First-principles data

formula	symmetry	case	theory	result
full-Heusler LiPd$_2$Ge	-	-	PBEsol	volume per atom 13 A^3/atom
Ge$_3$SeTe$_2$	No. 164	-	r²SCAN	lattice constant a 4.144 Å; c 10.10 Å; density ρ 6.103 g/cc; mean nearest-neighbour distance 2.906 Å
Ca4Mg3Ag	P4/mmm	-	r²SCAN	elastic stiffness C11 40.4 GPa; elastic stiffness C12 22.7 GPa; elastic stiffness C13 24.5 GPa; elastic stiffness C33 36.6 GPa; elastic stiffness C44 22.9 GPa; elastic stiffness C66 22.8 GPa
Sr$_3$Se$_2$S	No. 71	-	r2SCAN+rVV10	elastic stiffness C44 24.1 GPa; elastic stiffness C55 49.6 GPa; elastic stiffness C66 24.3 GPa
Zr$_2$Ga	No. 140	-	OFR2	net spin moment 0.0 μB/atom
Cs2CeU2Se6	C2/m	-	HSE06	theoretical minimum vertical gap between the valence and conduction bands 0.66 eV
HfO$_2$	No. 29	oxygen self-interstitial complexed with titanium substituting for hafnium	HSE06	metastable (2+/1+) double donor level above the valence band 1.14 eV; metastable (2+/1+) double donor level below the conduction band 4.95 eV; metastable (1+/0) donor level above the valence band 0.95 eV; metastable donor ionization energy (1+/0) 5.14 eV; metastable acceptor ionization energy (0/1-) 3.06 eV; metastable (0/1-) acceptor level below the conduction band 3.03 eV
YBiO$_4$	No. 15	-	r²SCAN	mean vibrational wavenumber of the Y sublattice 183 cm⁻¹; mean vibrational wavenumber of the Bi sublattice 146 cm⁻¹; mean vibrational wavenumber of the O sublattice 407 cm⁻¹
LiCuSi$_4$P$_6$	No. 8	-	r2SCAN+rVV10	volume per atom 18 A^3/atom
Zr$_2$ON$_2$	No. 62	-	r²SCAN	volume per atom 11 A^3/atom
Zn$_2$AuRe$_2$SbO$_{14}$	No. 163	-	HSE06	theoretical band gap 3.3 eV
wurtzite InN	-	(10$\bar{1}$0) face	r2SCAN+rVV10	surface energy γ 1.6 J m-2